Simulation summary

| Formula | Symmetry | Functional | Result |
|---|---|---|---|
| C$_{8}$H$_{7}$BrO$_{2}$Ru | #2 | r²SCAN+rVV10 | nearest neighbours (H–C) 1.08 Å; nearest neighbours (C–O) 1.15 Å; nearest neighbours (C–C) 1.42 Å; nearest neighbours (Ru–C) 1.86 Å; nearest neighbours (Ru–Br) 2.56 Å |
| C$_{10}$H$_{10}$FNO$_{3}$S | #2 | r²SCAN+rVV10 | nearest neighbours (H–N) 1.03 Å; nearest neighbours (C–H) 1.08 Å; nearest neighbours (C–O) 1.21 Å; nearest neighbours (C–F) 1.35 Å; nearest neighbours (C–C) 1.38 Å; nearest neighbours (O–S) 1.52 Å |
| Co$_{3}$LaSn$_{2}$ | #194 | r2SCAN | nearest neighbours (Co–Sn) 2.53 Å; nearest neighbours (Co–Co) 2.55 Å; nearest neighbours (La–Sn) 3.23 Å |
| Al$_{2}$As$_{4}$Ba$_{2}$La | #12 | r²SCAN+rVV10 | nearest neighbours (Al–As) 2.44 Å; nearest neighbours (La–As) 3.04 Å; nearest neighbours (Ba–As) 3.34 Å |
| Al$_{6}$FeNi$_{5}$ | #65 | r2SCAN | nearest neighbours (Fe–Al) 2.47 Å; nearest neighbours (Ni–Al) 2.47 Å |
| CrF$_{2}$FeO$_{2}$ | #25 | r²SCAN+U+rVV10 | nearest neighbours (Cr–F) 1.95 Å; nearest neighbours (Fe–F) 1.96 Å; nearest neighbours (Cr–O) 1.97 Å; nearest neighbours (Fe–O) 1.99 Å |
| AgF$_{6}$Rb$_{2}$Rh | #225 | r2SCAN | nearest neighbours (Rh–F) 1.99 Å; nearest neighbours (Ag–F) 2.35 Å; nearest neighbours (Rb–F) 3.07 Å |
| Br$_{10}$RhY$_{6}$ | #2 | r²SCAN+rVV10 | nearest neighbours (Y–Rh) 2.61 Å; nearest neighbours (Y–Br) 2.79 Å |
| Na$_{5}$CmO$_{4}$ | #71 | r2SCAN | nearest neighbours (Na–O) 2.27 Å; nearest neighbours (Cm–O) 2.38 Å |
| La$_{9}$N$_{2}$Sn$_{3}$ | #164 | r2SCAN | nearest neighbours (La–N) 2.49 Å; nearest neighbours (La–Sn) 3.59 Å |
| F$_{6}$Hg$_{3}$SnTe$_{2}$ | #164 | r²SCAN+rVV10 | nearest neighbours (Sn–F) 1.98 Å; nearest neighbours (Hg–Te) 2.66 Å |
| HfZr2Ni2Pd2As4 | Pm | r2SCAN | nearest neighbours (Ni–As) 2.35 Å; nearest neighbours (Pd–As) 2.55 Å; nearest neighbours (Zr–As) 2.66 Å; nearest neighbours (Hf–As) 2.75 Å |
| Cu$_{2}$Ga$_{4}$Sr$_{3}$ | #12 | r2SCAN | nearest neighbours (Cu–Ga) 2.45 Å; nearest neighbours (Sr–Ga) 3.27 Å |
| CuGe$_{2}$Nd | #63 | r2SCAN | nearest neighbours (Cu–Ge) 2.36 Å; nearest neighbours (Nd–Ge) 3.19 Å |
| CsCdRhF6 | Imma | r2SCAN | nearest neighbours (Rh–F) 1.97 Å; nearest neighbours (Cd–F) 2.18 Å; nearest neighbours (Cs–F) 3.13 Å |
| Mn3Pd12Te | P4/mmm | r2SCAN | nearest neighbours (Mn–Pd) 2.74 Å; nearest neighbours (Pd–Pd) 2.75 Å; nearest neighbours (Pd–Te) 2.78 Å |
| P$_{2}$PdRb$_{4}$Se$_{8}$ | #2 | r²SCAN+rVV10 | nearest neighbours (P–Se) 2.17 Å; nearest neighbours (Pd–Se) 2.46 Å; nearest neighbours (Rb–Se) 3.36 Å |
| Br$_{2}$GeN$_{2}$ | #12 | r²SCAN+rVV10 | nearest neighbours (N–N) 1.09 Å; nearest neighbours (Ge–Br) 2.81 Å |
| Rb2PuBr2Cl4 | C2/m | r²SCAN+rVV10 | nearest neighbours (Pu–Cl) 2.59 Å; nearest neighbours (Pu–Br) 2.76 Å; nearest neighbours (Rb–Cl) 3.41 Å |
| BaI$_{3}$ | #2 | r²SCAN+rVV10 | nearest neighbours (I–I) 2.87 Å; nearest neighbours (Ba–I) 3.39 Å |
| barium tungsten oxide | #11 | r2SCAN | nearest neighbours (W–O) 1.78 Å; nearest neighbours (Ba–O) 2.64 Å |
| Ca2Ir2InGa3 | Cm | r2SCAN | nearest neighbours (Ir–Ga) 2.54 Å; nearest neighbours (Ir–In) 2.72 Å; nearest neighbours (Ca–Ir) 2.88 Å |
| InLu$_{2}$Ni$_{2}$ | #65 | r2SCAN | nearest neighbours (Ni–Ni) 2.40 Å; nearest neighbours (Lu–Ni) 2.74 Å; nearest neighbours (Ni–In) 2.77 Å |
| AgCl$_{6}$Na$_{5}$ | #12 | r2SCAN | nearest neighbours (Ag–Cl) 2.79 Å; nearest neighbours (Na–Cl) 2.79 Å |
| Bi3GaTe6 | Cmc21 | r²SCAN+rVV10 | nearest neighbours (Ga–Te) 2.58 Å; nearest neighbours (Bi–Te) 3.11 Å |
| AuPd$_{3}$ | #44 | r2SCAN | nearest neighbours (Pd–Au) 2.78 Å; nearest neighbours (Pd–Pd) 2.79 Å |
| HfMn$_{4}$Sc | #216 | r2SCAN | nearest neighbours (Mn–Mn) 2.57 Å; nearest neighbours (Hf–Mn) 3.01 Å; nearest neighbours (Sc–Mn) 3.01 Å |
| Hf$_{2}$Pd$_{2}$Zn$_{3}$ | #12 | r2SCAN | nearest neighbours (Zn–Zn) 2.43 Å; nearest neighbours (Pd–Zn) 2.56 Å; nearest neighbours (Hf–Pd) 2.74 Å |
| P$_{3}$STe$_{3}$Y$_{8}$ | #166 | r²SCAN+rVV10 | nearest neighbours (Y–P) 2.75 Å; nearest neighbours (Y–S) 2.82 Å; nearest neighbours (Y–Te) 3.08 Å |
| dilead silicate | #2 | r2SCAN | nearest neighbours (Si–O) 1.62 Å; nearest neighbours (Pb–O) 2.20 Å |
| NaI·2H$_{2}$O | #2 | r²SCAN+rVV10 | nearest neighbours (O–H) 0.97 Å; nearest neighbours (Na–O) 2.34 Å; nearest neighbours (H–I) 2.57 Å |
| AlGaSe$_{2}$Te$_{2}$Zn | #1 | r²SCAN+rVV10 | nearest neighbours (Al–Se) 2.41 Å; nearest neighbours (Ga–Se) 2.44 Å; nearest neighbours (Zn–Se) 2.47 Å; nearest neighbours (Ga–Te) 2.61 Å |